Simulation summary

According to r²SCAN, La5Ta2O12 (C2/m) has a volume of the conventional unit cell (38 atoms) of 594.3 Å³ and a volume per atom of 15.64 Å³. According to r²SCAN, Ti2HfSn (Cmcm) has a volume of the conventional unit cell (16 atoms) of 304.7 Å³. At the r²SCAN level, CuCd2GaTe4 (I-42m) shows a volume of the conventional unit cell of 497.9 Å³, a number of atoms in the cell of 16 and a volume per atom of 31.12 Å³. According to r²SCAN, Sr2MgAl3 (P63/mmc) has a volume of the conventional unit cell of 301.3 Å³, a number of atoms in the cell of 12 and a volume per atom of 25.11 Å³. At the MACE-MPA-0 (machine-learned potential) level, Mn2ZnCuIn8 (P422) shows a volume of the conventional unit cell of 252.8 Å³ and a number of formula units Z of 1. According to PBE+U, almandine (Fe3Al2Si3O12) has a volume of the conventional unit cell of 1589 Å³, a number of formula units Z of 8 and a volume per atom of 9.930 Å³. According to WC, HfAuCu4 (F-43m) has a volume of the conventional unit cell of 320.4 Å³, a number of atoms in the cell of 24 and a volume per atom of 13.35 Å³. At the PBEsol level, Na3SeF (Pm-3m) shows a volume of the conventional unit cell (5 atoms) of 90.57 Å³. At the r²SCAN level, double perovskite Cs2AgAuCl6 (I4/mmm) shows a volume of the conventional unit cell of 594.8 Å³ and a number of formula units Z of 2. According to r²SCAN, Cd4HgTe2Se3 (Cm) has a volume of the conventional unit cell of 630.6 Å³ and a number of formula units Z of 2. According to PBE+D3(BJ), MoSSe (P-6m2) has a volume of the conventional unit cell (Z = 4) of 221.4 Å³ and a volume per atom of 18.45 Å³. At the PBEsol level, Sc2SnS (R-3m) shows a volume of the conventional unit cell (hexagonal axes, Z = 3) of 241.2 Å³ and a volume per atom of 20.10 Å³. According to PET-OMat-S+D3(BJ) (machine-learned potential), BiSbSe2Te (R3m) has a volume of the conventional unit cell (hexagonal axes) of 435.0 Å³ and a number of atoms in the cell of 15. According to r²SCAN+rVV10, CuMn2O4 (Imma) has a volume of the conventional unit cell of 293.7 Å³ and a number of atoms in the cell of 28. According to HSE06, double perovskite Sr2AlNbO6 has a volume of the conventional unit cell (Z = 4) of 469.5 Å³. According to r²SCAN+rVV10, CuHgInI6 (C2) has a volume of the conventional unit cell of 1616 Å³, a number of formula units Z of 4 and a volume per atom of 44.88 Å³. At the r²SCAN+rVV10 level, Ca2HgUS6 (R3) shows a volume of the conventional unit cell (hexagonal axes, Z = 3) of 766.8 Å³ and a volume per atom of 25.56 Å³. According to PBE, fcc Al has a volume of the conventional unit cell of 66.22 Å³ and a number of atoms in the cell of 4. According to PBEsol, La6AsS5 (C2/m) has a volume of the conventional unit cell (Z = 2) of 602.9 Å³ and a volume per atom of 25.12 Å³. According to r²SCAN, BaSrCdB2O6 (Cm) has a volume of the conventional unit cell of 287.0 Å³, a number of atoms in the cell of 22 and a volume per atom of 13.04 Å³. At the PBE level, ordered AlAs0.5Sb0.5 (P3m1) shows a volume of the conventional unit cell (4 atoms) of 107.0 Å³. At the r²SCAN+U level, Mn(HSO4)2 (P21/c) shows a volume of the conventional unit cell (26 atoms) of 314.9 Å³ and a volume per atom of 12.11 Å³. According to r²SCAN, RbTl2CdF5 (Immm) has a volume of the conventional unit cell (18 atoms) of 357.3 Å³ and a volume per atom of 19.85 Å³. According to MACE-MPA-0 (machine-learned potential), Zr5Se2S2 (C2/m) has a volume of the conventional unit cell of 382.6 Å³ and a number of atoms in the cell of 18.